| Compound | Space group | Theory | Result |
|---|---|---|---|
| B2 AgMg | Pm-3m, no. 221 | PBEsol | cell volume V (2 atoms) 35.67 Å³ |
| LiYVO4 | Pbcm | r²SCAN+U | cell volume V (28 atoms) 308.3 Å³; volume per atom 11.01 Å³ |
| IrNiSi | F-43m, no. 216 | PET-OMat-S (machine-learned potential) | unit cell volume 171.7 Å³; number of formula units Z 4 |
| Rb2LiIrH6 | P-3m1, no. 164 | r2SCAN | volume of the conventional unit cell (Z = 1) 151.9 Å³; volume per atom 15.19 Å³ |